We ran r2SCAN+rVV10 on CdBeTe2 (space group Pmc21) and found that its vibrational entropy (50 K) is 26.0 J/(mol K), its vibrational entropy (100 K) is 62.0 J/(mol K), its vibrational entropy (200 K) is 113.2 J/(mol K), its vibrational entropy (298 K) is 148.0 J/(mol K), its vibrational entropy (600 K) is 214.4 J/(mol K) and its vibrational entropy (1000 K) is 264.4 J/(mol K).
When Cd₂ZnS₃ (space group Imm2, no. 44) is calculated with r²SCAN, the vibrational entropy (50 K) is 32.4 J/(mol K), the vibrational entropy (100 K) is 78.0 J/(mol K), the vibrational entropy (200 K) is 152.4 J/(mol K), the vibrational entropy (298 K) is 205.2 J/(mol K), the vibrational entropy (600 K) is 305.4 J/(mol K) and the vibrational entropy (1000 K) is 381.0 J/(mol K).
We ran r²SCAN on τ-Hf₃Ni₂₀B₆ and found that its vibrational entropy (50 K) is 38 J/(mol K), its vibrational entropy (100 K) is 177 J/(mol K), its vibrational entropy (200 K) is 476 J/(mol K), its vibrational entropy (298 K) is 708 J/(mol K), its vibrational entropy (600 K) is 1172 J/(mol K) and its vibrational entropy (1000 K) is 1531 J/(mol K).
We ran r²SCAN on NaBa₄Sb₃O₁₂ (space group Im3̄m, no. 229) and found that its vibrational entropy (50 K) is 38 J/(mol K), its vibrational entropy (100 K) is 140 J/(mol K), its vibrational entropy (200 K) is 334 J/(mol K), its vibrational entropy (298 K) is 484 J/(mol K), its vibrational entropy (600 K) is 794 J/(mol K) and its vibrational entropy (1000 K) is 1040 J/(mol K).
We ran r²SCAN on BaY6Si3B6O24F2 (space group P3m1) and found that its vibrational entropy (50 K) is 29 J/(mol K), its vibrational entropy (100 K) is 130 J/(mol K), its vibrational entropy (200 K) is 378 J/(mol K), its vibrational entropy (298 K) is 609 J/(mol K), its vibrational entropy (600 K) is 1163 J/(mol K) and its vibrational entropy (1000 K) is 1646 J/(mol K).
We ran r2SCAN+rVV10 on AgBi₅Se₈ (space group F4̄3m, no. 216) and found that its vibrational entropy (50 K) is 151 J/(mol K), its vibrational entropy (100 K) is 323 J/(mol K), its vibrational entropy (200 K) is 542 J/(mol K), its vibrational entropy (298 K) is 676 J/(mol K), its vibrational entropy (600 K) is 917 J/(mol K) and its vibrational entropy (1000 K) is 1095 J/(mol K).
We ran r2SCAN+rVV10 on Ca₂CdSb₂ (space group Pnma, no. 62) and found that its vibrational entropy (50 K) is 33.5 J/(mol K), its vibrational entropy (100 K) is 86.5 J/(mol K), its vibrational entropy (200 K) is 161.0 J/(mol K), its vibrational entropy (298 K) is 208.0 J/(mol K), its vibrational entropy (600 K) is 294.0 J/(mol K) and its vibrational entropy (1000 K) is 357.0 J/(mol K).
We ran r²SCAN on Fe₂SeS₃ (space group Pm, no. 6) and found that its vibrational entropy (50 K) is 2.4 J/(mol K), its vibrational entropy (100 K) is 19.2 J/(mol K), its vibrational entropy (200 K) is 72.0 J/(mol K), its vibrational entropy (298 K) is 118.2 J/(mol K), its vibrational entropy (600 K) is 213.6 J/(mol K) and its vibrational entropy (1000 K) is 288.0 J/(mol K).